Computed values

We ran PBEsol on tetragonal Ti3W (P4/mmm) and found that its density of states within about 0.2 eV of the Fermi level is 1.756 states/eV per atom, its mean Fermi velocity is 3.030 10⁵ m/s, its Drude plasma energy (mean over directions) is 5.804 eV, its Drude plasma energy (in the basal plane) is 6.361 eV, its Drude plasma energy (along c) is 4.487 eV and its resistivity times mean free path, ρλ (mean over directions) is 5.309 10⁻¹⁶ Ω m².
We ran HSE06 on monoclinic CuNiO8Te2 (P21/c) and found that its volume is 11.0 Å³/atom.
We ran r2SCAN on YbZnSi (P63/mmc) and found that its resistivity at 300 K is 24.7 μΩ cm.
When triclinic Li4O5Te (P-1) is calculated with HSE06, the computed least direct gap is 5.22 eV, the computed band gap with spin-orbit coupling is 5.07 eV, the density is 4.28 g/cm³ and the energy above competing phases is -34 meV/atom.
We ran r2SCAN on antiperovskite Co3NZn and found that its density is 8.27 g/cm³, its energy above competing phases is -31 meV/atom, its cohesive energy is 4.14 eV/atom and its states at Fermi level is 0.50 per eV per atom.
We ran r2SCAN on CaGeF6 (R-3) (remark: without LO-TO splitting) and found that its highest zone-center phonon is 649 cm-1.
When zinc-blende BeS (F-43m) (+3% uniaxial strain along [111]) is calculated with PET-OMAD-S (machine-learned potential), the energy relative to the unstrained cell is 6.970 meV/atom and the uniaxial stress, positive in tension is 5.263 GPa.
We ran DD-RSH-CAM with spin-orbit coupling on monoclinic Cs2STe2 (Cc) and found that its computed excess of the least direct gap over the band gap by DD-RSH-CAM is 0.05 eV.